MnFeRh14 (space group #123); r2SCAN; heat of formation -0.07 eV atom⁻¹
TiFePd6 (space group #123); r2SCAN; heat of formation -0.41 eV atom⁻¹
Ba2Au4AlSi3 (space group #115); r2SCAN; heat of formation -0.52 eV atom⁻¹
Rb2NiCl5 (space group #107); vdW-DF2 (remark: doubtful: it includes the strain energy of another functional's geometry); heat of formation -1.52 eV atom⁻¹
CuHgTe2 (space group #122); r2SCAN; heat of formation -0.12 eV atom⁻¹
BaB6 (space group #221); revTPSS; heat of formation -0.46 eV atom⁻¹ [lab value: formation enthalpy = -79.6 kcal/mol (298 K)]
Li2SrMgCl6 (space group R3); r2SCAN; heat of formation -2.29 eV atom⁻¹
La2WO5(O2) (space group #61); r2SCAN+rVV10; heat of formation -2.97 eV atom⁻¹
Sc6As3PS2 (space group #12); r2SCAN; heat of formation -1.81 eV atom⁻¹
Zr3Co2Ge3 (space group #63); r2SCAN; heat of formation -0.70 eV atom⁻¹
Y3Ir2PtSn3 (space group #189); r2SCAN; heat of formation -0.98 eV atom⁻¹
TiNb2 (space group #65); PET-MAD-S 1.6 (machine-learned potential); heat of formation 0.05 eV atom⁻¹
Lu2ScInO (space group #123); PBEsol; heat of formation -1.45 eV atom⁻¹
Al6Te2Se3S (space group #156); rev-vdW-DF2; heat of formation -0.62 eV atom⁻¹
Sc3Y2GaN6 (space group P-6m2); RPA@r2SCAN; heat of formation -1.53 eV atom⁻¹
Li6Rh2In (space group #166); r2SCAN; heat of formation -0.19 eV atom⁻¹
LaMn2Al2C (space group #123); r2SCAN; heat of formation -0.26 eV atom⁻¹
Ga5NPAs3 (space group #1), P1 order with 45% unlike pairs; r2SCAN; heat of formation -0.38 eV atom⁻¹
K2Au4AsP (space group I-4), 1 + 1 superlattice; r2SCAN; heat of formation -0.39 eV atom⁻¹
MgB2O4 (space group #148); r2SCAN; heat of formation -2.66 eV atom⁻¹
BeCu2GeTe4 (space group #82); PBEsol; heat of formation -0.13 eV atom⁻¹
Ba5(BO3)3F (space group #62); revPBE+D3; heat of formation -2.91 eV atom⁻¹
La2Au3Sn (space group Pmm2); r2SCAN; heat of formation -0.90 eV atom⁻¹
Sn3Ge3STe5 (space group Cm); WC; heat of formation -0.25 eV atom⁻¹